Computed values

[r2SCAN] tetragonal Ga5AgRu4 [P4/mmm]: interband ε2 (0.5 eV) = 69, interband ε2 (0.75 eV) = 25, interband ε2 (1 eV) = 15, interband ε2 (1.25 eV) = 13, interband ε2 (1.5 eV) = 11, interband ε2 (2 eV) = 13
[PBEsol] tetragonal AlCuV [P4/nmm]: bulk modulus = 152 GPa
[r2SCAN] tetragonal Al2Mo5Ti [P-4m2]: volume = 15.2 Å³ per atom
[HSE06] orthorhombic NiCo2FeB2 [Fmm2]: calculated band gap = 0.00 eV
[r2SCAN] Ca3InN3 [Cmcm]: field gradient Vzz (In) = 29.5 ×10²¹ V/m², field gradient's asymmetry (In) = 0.63, quadrupole coupling size (In) = 550 MHz, highest NQR line (In) = 88.7 MHz
[r2SCAN] rhombohedral Al2Ag4MgY [R-3m]: elastic constant (C11) = 151 GPa, elastic constant (C12) = 63.6 GPa, elastic constant (C13) = 65.6 GPa, elastic constant (C33) = 87.3 GPa, elastic constant (C44) = 30.6 GPa, elastic constant (C14) = -18.0 GPa
[r2SCAN] a-La–Al–O (20 at.% La, 20 at.% Al and 60 at.% O), Ga at the La position (GaLa), mean over sites, Fermi level at the valence band's top, against α-Ga and double hcp La (remark: the same calculation in HSE06 failed its lab check; a learned potential made the glass): formation energy (charge +1) = 4.76 eV, formation energy (charge 0) = 4.95 eV, formation energy (charge -1) = 8.37 eV, formation energy (charge -2) = 11.15 eV
[r2SCAN] monoclinic Ag3Cu [C2/m]: interband ε2 (0.5 eV) = 24, interband ε2 (0.75 eV) = 9.0, interband ε2 (1 eV) = 3.4, interband ε2 (1.25 eV) = 1.8, interband ε2 (1.5 eV) = 1.0, interband ε2 (2 eV) = 1.3
[r2SCAN+U] trigonal BaNiP2O8 [P-3]: hole mass (in the ab plane) = 4.1 m_e, hole mass (along c) = 5.9 m_e
[HSE06] CsKGa2Cl8 [R-3]: calculated band gap = 6.23 eV
[r2SCAN with HSE06 band edges] Zr3N4 [Pnma], interstitial H, in the growth that favours it most: formation energy with Fermi level at valence band top (charge +1) = -0.29 eV, formation energy with Fermi level at valence band top (charge -1) = 3.28 eV
[r2SCAN] orthorhombic In3FeSc12 [Cmmm]: magnetisation = 0.15 T, spin polarisation at Fermi level = 48 %
[r2SCAN] monoclinic TaIrSr2O6 [C2/m] (remark: without LO-TO splitting): highest zone-center phonon = 843 cm⁻¹
[HSE06+BSE] cubic BaSiF6 [Fm-3m], +4.5% biaxial strain parallel to (001), zero out-of-plane strain: binding energy of the lowest direct exciton = 2.172 eV, energy of the lowest bright exciton = 7.070 eV, refractive index at 589 nm with excitons = 1.364
[r2SCAN] tetragonal MoTaHf2C4 [I4/mmm]: density = 12.28 g/cm³, mean distance to the nearest neighbour = 2.237 Å, lattice constant a = 4.519 Å, lattice constant c = 9.030 Å, mean distance from the Mo site to its 6 nearest neighbours = 2.277 Å
[r2SCAN+rVV10] Pb0.622Mg0.378Se [Fm-3m], disordered solid solution: formation energy = -0.92 eV per atom